First-principles data

SrCr4N4 [I4/m] was studied in r²SCAN, where its maximum magnetic moment on an individual atom equals 1.94 μB, its saturation magnetization equals 0.00 T, its magnitude of the spin polarization at the Fermi level equals 0.00 % and its magnetic energy difference ΔE = E$_{other}$ − E$_{FM}$ (lowest-energy other order) equals -186 meV per magnetic atom.
AuRb$_4$Sb [C2/c] was studied in r²SCAN, where its energy above the ground-state hull equals 30 meV per atom, its atomisation energy per atom equals 1.91 eV/atom, its theoretical density equals 4.11 g/cm3 and its ΔE$_f$ with SOC equals -0.404 eV/atom.